DFT results

According to r2SCAN+U, PbFe2O4 (P63) has a volume of the unit cell (Z = 2) of 239.4 Å³.

At the DFT (r2SCAN) level, tetragonal ZnBaSbF (P4/nmm) shows a volume of the unit cell of 193.6 Å³ and a number of formula units Z of 2.

At the DFT (r2SCAN) level, tetragonal Co$_{2}$FeW (P4/mmm) shows a volume of the unit cell (4 atoms) of 46.44 Å³ and a volume per atom of 11.61 Å³.

According to HSE12, tetragonal AlZr$_{2}$Sc (P4/mmm) has a volume of the unit cell of 84.07 Å³ and a number of atoms in the cell of 4.

At the DFT (r2SCAN) level, trigonal GaCoSrO$_{6}$ (P$\bar{3}$1c) shows a volume of the unit cell (18 atoms) of 233.8 Å³.

According to SOGGA11, tetragonal Co$_{2}$TiGe (I4/mmm) has a volume of the unit cell of 104.5 Å³ and a number of atoms in the cell of 8.

At the hybrid DFT (HSE06) level, cubic GaMo$_{6}$Si (Pm$\bar{3}$) shows a volume of the unit cell of 116.8 Å³ and a number of atoms in the cell of 8.

According to DFT (r2SCAN), trigonal PrSrIO$_{6}$ (P$\bar{3}$1c) has a volume of the unit cell (Z = 2) of 283.9 Å³ and a volume per atom of 15.77 Å³.

At the PET-MAD-S 1.6 (machine-learned potential) level, hexagonal Cu$_{6}$CdSi (P$\bar{6}$m2) shows a volume of the unit cell (Z = 1) of 100.8 Å³ and a volume per atom of 12.60 Å³.

According to PET-OMat-S (machine-learned potential), AuCu3-type ScIn3 (Pm-3m) has a volume of the unit cell of 94.09 Å³ and a number of atoms in the cell of 4.

According to WC, orthorhombic In$_{4}$SbBi$_{3}$ (Pmma) has a volume of the unit cell of 471.4 Å³, a number of formula units Z of 2 and a volume per atom of 29.46 Å³.

According to EAM (force field), tetragonal NiCoFe (I4mm) has a volume of the unit cell of 67.23 Å³, a number of atoms in the cell of 6 and a volume per atom of 11.20 Å³.

According to DFT (r2SCAN), Cd4ZnO5 (R3m) has a volume of the unit cell (hexagonal axes) of 460.2 Å³, a number of formula units Z of 3 and a volume per atom of 15.34 Å³.

According to DFT (PBE), rhombohedral Cd$_{5}$S$_{4}$Se (R3m) has a volume of the unit cell (hexagonal axes) of 802.0 Å³ and a number of formula units Z of 3.

At the DFT (PBEsol) level, orthorhombic Pb$_{5}$Si$_{2}$C (Cmm2) shows a volume of the unit cell of 414.9 Å³, a number of formula units Z of 2 and a volume per atom of 25.93 Å³.

According to DFT (r2SCAN), Sr2AgAuP2 (Pmma) has a volume of the unit cell of 278.5 Å³ and a number of formula units Z of 2.

According to vdW-DF2, cubic SrGeO$_{3}$ (strontium germanate) (Pm$\bar{3}$m) has a volume of the unit cell of 60.80 Å³ and a number of formula units Z of 1.

At the GFN1-xTB (tight binding) level, zinc-blende silver bromide shows a volume of the unit cell of 253.0 Å³ and a number of formula units Z of 4.

At the DFT (r2SCAN) level, tetragonal AgNiY$_{2}$ (P4/mmm) shows a volume of the unit cell (4 atoms) of 85.72 Å³.

At the DFT (r2SCAN) level, tetragonal InTi$_{2}$NbB (P4/mmm) shows a volume of the unit cell (5 atoms) of 82.01 Å³.

According to PET-OMat-S (machine-learned potential), tetragonal In$_{2}$SrSi$_{2}$ (P4mm) has a volume of the unit cell (Z = 1) of 152.6 Å³.

At the rev-vdW-DF2 level, rhombohedral Bi$_{2}$MnSe$_{2}$Te$_{2}$ (R3m) shows a volume of the unit cell (hexagonal axes, 21 atoms) of 603.2 Å³.

At the DFT (r2SCAN) level, CeRu4Sb12 (Im-3) shows a volume of the unit cell (34 atoms) of 811.6 Å³.

According to N12, trigonal Ge$_{6}$SiC (P3m1) has a volume of the unit cell (8 atoms) of 156.0 Å³.